Within MS-PBEl, In3AlP2Sb2 (P3m1, #156) is found to have a conventional cell volume (8 atoms) of 232.4 Å³. Ga27As26N (P1) was studied in r²SCAN, where its cell volume (54 atoms) equals 1199 Å³ and its volume per atom equals 22.20 Å³. Within r²SCAN, Ni5Ru3 (Amm2, #38) is found to have a conventional cell volume of 187.1 Å³ and a number of atoms in the cell of 16. B4PAsBiSb (Pm, #6) was studied in PET-MAD-S 1.6 (machine-learned potential), where its unit cell volume equals 253.8 Å³ and its number of formula units Z equals 2. Within r²SCAN, NaHfTi2N4 (R3m, #160) is found to have a cell volume V (hexagonal axes) of 265.2 Å³ and a number of formula units Z of 3. Lu3SbF12 (R3, #146) was studied in r²SCAN, where its unit-cell volume (hexagonal axes) equals 878.4 Å³ and its number of atoms in the cell equals 48. Ni3PdGe4 (Cc) was studied in MACE-MPA-0 (machine-learned potential), where its unit cell volume (Z = 4) equals 463.2 Å³. MgZn3W4O16 (C2) was studied in GGA-PBEsol, where its cell volume equals 526.2 Å³, its number of formula units Z equals 2 and its volume per atom equals 10.96 Å³. Within r²SCAN, Ta3Li2 (I4/mmm, #139) is found to have a cell volume V of 175.7 Å³ and a number of formula units Z of 2. Within r²SCAN, Th3Pt4Al4 (Immm, #71) is found to have a cell volume V (22 atoms) of 441.3 Å³. Within LDA, bismuth thiochloride (BiSCl) (P3m1, #156) is found to have a volume of the unit cell of 78.14 Å³ and a number of formula units Z of 1. Within rev-vdW-DF2, dibarium nitride (Ba2N) (R-3m, #166) is found to have a conventional cell volume (hexagonal axes, 9 atoms) of 320.3 Å³. GaSc3AlN5 (Cm, #8) was studied in vdW-DF, where its volume of the unit cell (20 atoms) equals 219.6 Å³. Within r²SCAN+rVV10, C13H17ClN4O3 (P-1, #2) is found to have a conventional cell volume (Z = 2) of 668.0 Å³. Within PBE+D3(BJ), Hf2Mo2S3Te5 (Pm) is found to have a unit-cell volume of 284.1 Å³ and a number of formula units Z of 1. NaAg2Cl3 (I4/mmm, #139) was studied in r²SCAN+D4, where its cell volume V equals 254.4 Å³ and its number of atoms in the cell equals 12. Within GGA-PBEsol, MgZn2O3 (I-4m2, #119) is found to have a cell volume of 142.2 Å³ and a number of atoms in the cell of 12. Within r²SCAN, Ni4PdIn (F-43m, #216) is found to have a unit cell volume (Z = 4) of 304.3 Å³. Within SOGGA11, Hf4ZnGaC2 (P-6m2) is found to have a volume of the unit cell (8 atoms) of 136.0 Å³ and a volume per atom of 17.00 Å³. Within r²SCAN, MgTi4N4 (I4/m, #87) is found to have a unit-cell volume (Z = 2) of 192.2 Å³. Within PBE+U, V2Cr2TlO10 (C2/m, #12) is found to have a cell volume V of 416.7 Å³ and a number of formula units Z of 2. Hf2TaC2Te (P63/mmc) was studied in r²SCAN, where its unit cell volume equals 182.6 Å³ and its number of formula units Z equals 2. Fe8SiO12 (P21/m, #11) was studied in r²SCAN+U, where its cell volume V equals 444.8 Å³ and its number of atoms in the cell equals 42. MnHf3Se7 (P-3, #147) was studied in r²SCAN+rVV10, where its cell volume V (22 atoms) equals 530.2 Å³.